First-principles data

Ni2AuZn (Cmmm) by LDA (remark: doubtful) → mean Fermi velocity 3.517 10⁵ m/s
TaRu (Cmcm), in the TaCu lattice by r²SCAN (remark: doubtful) → mean Fermi velocity 3.634 10⁵ m/s
L1₂-ordered Pt3Ag by GGA-PBEsol → mean Fermi velocity 4.325 10⁵ m/s
ZnRh2In (Fm-3m) by HISS (remark: doubtful) → mean Fermi velocity 9.484 10⁵ m/s